First-principles data

Q: What does r2SCAN give for BaPt₃P (P4/nmm)?
A: The bulk modulus is 129 GPa.

Q: What does r²SCAN+rVV10 shifted to the HSE06 gap give for TlHg₂PuBr₈ (P1̄)?
A: The computed onset above band gap is 0.90 eV, the onset of direct absorption at 10 per μm is 4.93 eV, the direct absorption at 589 nm is 0.00 per μm and the efficiency of an ideal solar cell 0.5 μm thick by direct absorption is 2.0 %.

Q: What does r²SCAN+rVV10 give for SrScAs (P4/nmm)?
A: The plasma frequency is 2.31 eV, the rms Fermi velocity is 3.27 ×10⁵ m/s, the resistivity times mean free path is 33.4 ×10⁻¹⁶ Ω m², the lowest plasma frequency is 2.06 eV, the highest plasma frequency is 2.43 eV and the resistivity times mean free path along best axis is 27.9 ×10⁻¹⁶ Ω m².

Q: What does r²SCAN+U+rVV10 give for NiIrCl5 (C2/m)?
A: The computed least direct gap is 2.26 eV.

Q: What does HSE06 give for Ba₂NiCu₃Si₂ (P3m1)?
A: The bulk modulus is 63 GPa.

Q: What does r2SCAN give for BaPt3Si (P4mm)?
A: The mean Bader basin volume (Ba) is 21.6 Å³, the mean Bader basin volume (Pt) is 22.5 Å³ and the mean Bader basin volume (Si) is 9.5 Å³.

Q: What does r²SCAN + SOC give for mobile holes (h⁺) in Ba₂ZnS₃ (Pnma)?
A: The Seebeck coefficient at 900 K (doping 1e+18 per cm³) is 722 μV/K, the Seebeck coefficient at 900 K (doping 1e+19 per cm³) is 524 μV/K, the Seebeck coefficient at 900 K (doping 1e+20 per cm³) is 328 μV/K and the Seebeck coefficient at 900 K (doping 1e+21 per cm³) is 150 μV/K.

Task: estimate the r²SCAN + SOC result for holes in Cd3ZnO4 (Cmmm) (remark: The undoped crystal's own electrons and holes change the coefficient by 10 μV/K or more up to 10¹⁹ per cm³ at 300 K, up to 10²⁰ at 600 K and up to 10²⁰ at 900 K, and the second set's often at heavier doping and lower temperature too. Those values, of which some even have their sign reversed, hang on the gap, and on giving electrons and holes the same relaxation time. r2SCAN usually makes a gap too narrow. HSE06 gives these bands a gap of 0.92 eV).
Answer: Seebeck coefficient at 900 K (doping 1e+18 per cm³) -31 μV/K, Seebeck coefficient at 900 K (doping 1e+19 per cm³) -10 μV/K, Seebeck coefficient at 900 K (doping 1e+20 per cm³) 190 μV/K and Seebeck coefficient at 900 K (doping 1e+21 per cm³) 220 μV/K

Task: estimate the HSE06 result for BaGa2GeS6 (P1).
Answer: computed band gap 3.90 eV
Experiment gives BaGa2GeS6 (trigonal, R3) a band gap of 3.26 eV.

Task: estimate the r2SCAN result for Cd2HfZn3 (P4/mmm) (on the lattice of Mg2HfZn3).
Answer: lowest optical phonon at the zone centre (negative if imaginary) 65.13 cm⁻¹

Q: What does r²SCAN+rVV10 give for PtTeS (C2/m)?
A: The computed band gap with spin-orbit coupling is 0.00 eV.

Task: estimate the r2SCAN result for a substitutionally disordered alloy of GaₓFe₁₋ₓP (x = 0.938) (F4̄3m).
Answer: formation energy -0.48 eV per atom

Task: estimate the r2SCAN result for Sr2AgGeSi2 (Fmmm).
Answer: plasma frequency 1.61 eV, rms Fermi velocity 4.46 ×10⁵ m/s, resistivity times mean free path 86.1 ×10⁻¹⁶ Ω m², lowest plasma frequency 1.27 eV, highest plasma frequency 2.02 eV and resistivity times mean free path along best axis 57.9 ×10⁻¹⁶ Ω m²

Q: What does r2SCAN give for KCeF₅ (Immm)?
A: The formation energy is -3.69 eV per atom.

Task: estimate the r2SCAN result for Tm₅TaN₆ (C2/m).
Answer: density 11.94 g/cm³, energy above competing phases 19 meV/atom and states at Fermi level 0.19 per eV per atom

Q: What does GW (G₀W₀@PBEsol) give for Tl₅Br₄I (C2/m)?
A: The computed band gap is 3.03 eV.

Q: What does LDA give for 3R-MoS2 (R3m) (+3.6% shear strain between [1-100] and [0001])?
A: The computed band gap is 0.71 eV.

Task: estimate the r2SCAN result for CrPd₁₂Bi₃ (P4/mmm).
Answer: largest spin moment within a sphere 3.57 μB

Task: estimate the r²SCAN shifted to the HSE06 gap result for CsCoHfS3 (P21/m).
Answer: refractive index at long wavelengths 2.60, electronic permittivity 6.74, refractive index at 589 nm 2.64, birefringence at long wavelengths 0.540, birefringence at 589 nm 0.577 and onset of direct absorption at 1 per μm 1.36 eV

Task: estimate the r²SCAN+rVV10 result for CeAu2Cl6 (C2/c).
Answer: band centre from the Fermi level (filled shells, Cl 3p) -3.02 eV

Q: What does r2SCAN give for AgCrTiS₄ (Cm)?
A: The elastic constant (C44) is 40.7 GPa, the elastic constant (C55) is 28.6 GPa, the elastic constant (C66) is 8.5 GPa, the elastic constant (C15) is 2.4 GPa, the elastic constant (C25) is 1.2 GPa and the elastic constant (C35) is -18.5 GPa.

Task: estimate the r²SCAN+rVV10 result for MgPaI₆ (C2/m).
Answer: electron effective mass 9.70 electron masses

Task: estimate the GAM result for ScPdCoIn (F4̄3m).
Answer: elastic Debye temperature 357.6 K

Q: What does r2SCAN give for Sr₂Pd₄Si₃ (Cmce)?
A: The mean Bader charge (Sr) is 1.34 e, the mean Bader charge (Pd) is -0.73 e and the mean Bader charge (Si) is 0.08 e.

Task: estimate the r2SCAN result for Sr2Pd3PtAs4 (P-4m2).
Answer: states at Fermi level with spin-orbit coupling 0.48 per eV per atom

Task: estimate the r2SCAN result for CsGdTe₂ (P6₃/mmc).
Answer: magnetic moment 1.75 μB per atom

Q: What does r2SCAN give for Y₂Sn₃Sb (I4₁/amd)?
A: The states at the Fermi level per eV per atom of its element (Y 4d) is 0.40, the states at the Fermi level per eV per atom of its element (Sn 5s) is 0.037, the states at the Fermi level per eV per atom of its element (Sn 5p) is 0.26, the states at the Fermi level per eV per atom of its element (Sb 5s) is 0.027 and the states at the Fermi level per eV per atom of its element (Sb 5p) is 0.29.

Task: estimate the r2SCAN result for the point defect P_{Se} in NaYSSe (R3m) (1/7 substitution).
Answer: net spin moment of the cell 1 μB

Task: estimate the r²SCAN+U result for LiMnOsTcO6 (C2).
Answer: net moment per magnetic atom with spins free to turn 1.67 μB

Q: What does r2SCAN give for Pu₂RhCu₃ (R3̄m)?
A: The states at Fermi level with spin-orbit coupling is 1.02 per eV per atom.

Task: estimate the HSE06 result for C20H14Cl2 (P21/c).
Answer: computed band gap 3.14 eV

Task: estimate the r²SCAN+rVV10 result for RbAgSnTe3 (P21/m).
Answer: states at the Fermi level per eV per atom of its element (Ag 4d) 0.026, states at the Fermi level per eV per atom of its element (Sn 5s) 0.10, states at the Fermi level per eV per atom of its element (Sn 5p) 0.005, states at the Fermi level per eV per atom of its element (Te 5s) 0.001 and states at the Fermi level per eV per atom of its element (Te 5p) 0.13